Computed values

lithium vanadium pyrophosphate (LiVP2O7) (P2<sub>1</sub>, no. 4) by r2SCAN+U -> vibrational entropy at 100 K 32 J/(mol K), vibrational entropy at 200 K 97 J/(mol K), vibrational entropy at 298 K 157 J/(mol K), vibrational entropy at 600 K 302 J/(mol K), vibrational entropy at 1000 K 429 J/(mol K)
TaPtRhZn (I-4m2) by PBEsol+DMFT -> electronic specific heat coefficient 3.184 mJ/(mol K²)